Computed values

| Crystal | Symmetry | Functional | Result |
|---|---|---|---|
| monoclinic Ge2OF5 | C2/m, No. 12 | DFT-r2SCAN | electron density-of-states effective mass 0.59 m₀; effective density of states at the conduction band edge at 300 K 1.1e+19 per cm³; energy offset of the second conduction band from the first 1.57 eV; m_h 2.7 m₀; m_h* (DOS) 7.1 m₀; 300 K effective density of valence-band states N_V 4.7e+20 per cm³ |
| MgCr3(SO4)3(SeO4)3 | P1 | r²SCAN+U | electron density-of-states effective mass 4.1 m₀; effective density of states at the conduction band edge at 300 K 2.1e+20 per cm³; CB1–CB2 separation within the CBM spin channel 2.37 eV; separation between the spin-up and spin-down conduction band minima 2.45 eV; m_h 20 m₀; m_h* (DOS) 10 m₀ |
| trigonal SrTi(AsO4)2 | P-3, No. 147 | DFT-r2SCAN | electron density-of-states effective mass 6.6 m₀; effective density of states at the conduction band edge at 300 K 4.3e+20 per cm³; energy offset of the second conduction band from the first 0.24 eV; m_h 2.8 m₀; m_h* (DOS) 4.1 m₀; 300 K effective density of valence-band states N_V 2.1e+20 per cm³ |
| monoclinic KAmAsS4 | P21/m, No. 11 | r²SCAN+rVV10 | electron density-of-states effective mass 2.0 m₀; effective density of states at the conduction band edge at 300 K 7.1e+19 per cm³; CB1–CB2 separation within the CBM spin channel 0.07 eV; m_h* (DOS) 20 m₀; 300 K effective density of valence-band states N_V 2.3e+21 per cm³; separation of the two highest valence bands in the VBM spin channel 0.04 eV |
| rhombohedral Ra3V2S8 | R-3m, No. 166 | r²SCAN+rVV10 | electron density-of-states effective mass 4.9 m₀; effective density of states at the conduction band edge at 300 K 2.7e+20 per cm³; energy offset of the second conduction band from the first 0.17 eV; m_h 1.1 m₀; m_h* (DOS) 3.1 m₀; 300 K effective density of valence-band states N_V 1.4e+20 per cm³ |
| CsKBeBr4 | P21/m | r²SCAN+rVV10 | electron density-of-states effective mass 0.34 m₀; effective density of states at the conduction band edge at 300 K 5.1e+18 per cm³; energy offset of the second conduction band from the first 0.99 eV; m_h 2.1 m₀; m_h* (DOS) 4.6 m₀; 300 K effective density of valence-band states N_V 2.5e+20 per cm³ |
| B-type Pm2O3 | - | DFT-r2SCAN | electron density-of-states effective mass 1.3 m₀; effective density of states at the conduction band edge at 300 K 3.9e+19 per cm³; energy offset of the second conduction band from the first 0.68 eV; m_h 5.0 m₀; m_h* (DOS) 12 m₀; 300 K effective density of valence-band states N_V 9.9e+20 per cm³ |
| monoclinic Rb2InNpBr6 | P21/c, No. 14 | r²SCAN+rVV10 | electron density-of-states effective mass 16 m₀; effective density of states at the conduction band edge at 300 K 1.6e+21 per cm³; CB1–CB2 separation within the CBM spin channel 0.00 eV; separation between the spin-up and spin-down conduction band minima 0.76 eV; m_h 3.7 m₀; m_h* (DOS) 2.5 m₀ |
| rhombohedral Li3CeTe3 | R-3, No. 148 | r²SCAN+rVV10 | electron density-of-states effective mass 33 m₀; effective density of states at the conduction band edge at 300 K 4.7e+21 per cm³; CB1–CB2 separation within the CBM spin channel 0.00 eV; m_h* (DOS) 33 m₀; 300 K effective density of valence-band states N_V 4.7e+21 per cm³; separation of the two highest valence bands in the VBM spin channel 0.79 eV |
| trigonal CsNaNiH6 | P312, No. 149 | DFT-r2SCAN | electron density-of-states effective mass 3.4 m₀; effective density of states at the conduction band edge at 300 K 1.5e+20 per cm³; energy offset of the second conduction band from the first 0.73 eV; m_h 28 m₀; m_h* (DOS) 15 m₀; 300 K effective density of valence-band states N_V 1.4e+21 per cm³ |
| rhombohedral K8I3Br4Cl | R-3m, No. 166 | r²SCAN+rVV10 | electron density-of-states effective mass 0.38 m₀; effective density of states at the conduction band edge at 300 K 5.8e+18 per cm³; energy offset of the second conduction band from the first 0.94 eV; m_h 3.9 m₀; m_h* (DOS) 5.9 m₀; 300 K effective density of valence-band states N_V 3.6e+20 per cm³ |
| Sr2SiTe2Se2 | P21/m | r²SCAN+rVV10 | electron density-of-states effective mass 0.68 m₀; effective density of states at the conduction band edge at 300 K 1.4e+19 per cm³; energy offset of the second conduction band from the first 0.25 eV; m_h 0.52 m₀; m_h* (DOS) 0.56 m₀; 300 K effective density of valence-band states N_V 1.1e+19 per cm³ |
| rhombohedral CaReF6 | R-3, No. 148 | DFT-r2SCAN | electron density-of-states effective mass 46 m₀; effective density of states at the conduction band edge at 300 K 7.9e+21 per cm³; CB1–CB2 separation within the CBM spin channel 0.00 eV; m_h* (DOS) 36 m₀; 300 K effective density of valence-band states N_V 5.4e+21 per cm³; separation of the two highest valence bands in the VBM spin channel 0.00 eV |
| trigonal MgHgS2 | P3m1, No. 156 | DFT-r2SCAN | electron density-of-states effective mass 0.16 m₀; effective density of states at the conduction band edge at 300 K 1.6e+18 per cm³; energy offset of the second conduction band from the first 2.54 eV; m_h 1.0 m₀; m_h* (DOS) 2.1 m₀; 300 K effective density of valence-band states N_V 7.4e+19 per cm³ |
| rhombohedral K2NiP2O6 | R-3m, No. 166 | r²SCAN+U | electron density-of-states effective mass 26 m₀; effective density of states at the conduction band edge at 300 K 3.3e+21 per cm³; CB1–CB2 separation within the CBM spin channel 0.00 eV; m_h 2.4 m₀; m_h* (DOS) 9.5 m₀; 300 K effective density of valence-band states N_V 7.3e+20 per cm³ |
| La4Ti3O8S4 | C2 | DFT-r2SCAN | electron density-of-states effective mass 3.6 m₀; effective density of states at the conduction band edge at 300 K 1.7e+20 per cm³; energy offset of the second conduction band from the first 0.45 eV; m_h 3.0 m₀; m_h* (DOS) 3.1 m₀; 300 K effective density of valence-band states N_V 1.4e+20 per cm³ |
| VSb3(PO4)6 | P1 | r²SCAN+U | electron density-of-states effective mass 0.74 m₀; effective density of states at the conduction band edge at 300 K 1.6e+19 per cm³; CB1–CB2 separation within the CBM spin channel 0.26 eV; separation between the spin-up and spin-down conduction band minima 0.00 eV; m_h* (DOS) 16 m₀; 300 K effective density of valence-band states N_V 1.5e+21 per cm³ |
| monoclinic GeOF2 | P21, No. 4 | r²SCAN+rVV10 | electron density-of-states effective mass 0.57 m₀; effective density of states at the conduction band edge at 300 K 1.1e+19 per cm³; energy offset of the second conduction band from the first 1.95 eV; m_h 10 m₀; m_h* (DOS) 15 m₀; 300 K effective density of valence-band states N_V 1.5e+21 per cm³ |
| tetragonal RbLiFeSe2 | I-4m2, No. 119 | DFT-r2SCAN | electron density-of-states effective mass 13 m₀; effective density of states at the conduction band edge at 300 K 1.2e+21 per cm³; CB1–CB2 separation within the CBM spin channel 0.03 eV; m_h 8.9 m₀; m_h* (DOS) 9.3 m₀; 300 K effective density of valence-band states N_V 7.1e+20 per cm³ |
| trigonal Ag2InGaO4 | P-3m1, No. 164 | DFT-r2SCAN | electron density-of-states effective mass 0.33 m₀; effective density of states at the conduction band edge at 300 K 4.8e+18 per cm³; energy offset of the second conduction band from the first 1.53 eV; m_h 1.9 m₀; m_h* (DOS) 9.9 m₀; 300 K effective density of valence-band states N_V 7.8e+20 per cm³ |
| monoclinic NaSr2IO6 | P21/c, No. 14 | DFT-r2SCAN | electron density-of-states effective mass 0.64 m₀; effective density of states at the conduction band edge at 300 K 1.3e+19 per cm³; energy offset of the second conduction band from the first 0.87 eV; m_h 10 m₀; m_h* (DOS) 14 m₀; 300 K effective density of valence-band states N_V 1.3e+21 per cm³ |
| orthorhombic PuF4 | Fmmm, No. 69 | r²SCAN+rVV10 | electron density-of-states effective mass 15 m₀; effective density of states at the conduction band edge at 300 K 1.5e+21 per cm³; CB1–CB2 separation within the CBM spin channel 0.01 eV; m_h 7.9 m₀; m_h* (DOS) 12 m₀; 300 K effective density of valence-band states N_V 9.8e+20 per cm³ |
| monoclinic Tl2HfCl4F2 | C2/m, No. 12 | r²SCAN+rVV10 | electron density-of-states effective mass 1.6 m₀; effective density of states at the conduction band edge at 300 K 5.2e+19 per cm³; energy offset of the second conduction band from the first 0.91 eV; m_h 1.8 m₀; m_h* (DOS) 7.4 m₀; 300 K effective density of valence-band states N_V 5e+20 per cm³ |
| CsCeSnS4 | P21/m | r²SCAN+rVV10 | electron density-of-states effective mass 23 m₀; effective density of states at the conduction band edge at 300 K 2.7e+21 per cm³; CB1–CB2 separation within the CBM spin channel 0.00 eV; m_h* (DOS) 21 m₀; 300 K effective density of valence-band states N_V 2.3e+21 per cm³; separation of the two highest valence bands in the VBM spin channel 0.01 eV |